Calculated properties

W7Mo in C2/m / GGA-PBEsol / volume of the unit cell (16 atoms): 250.3 Å³
tetragonal zircon BiVO4 in I41/amd / r²SCAN / cell volume V (Z = 4): 344.8 Å³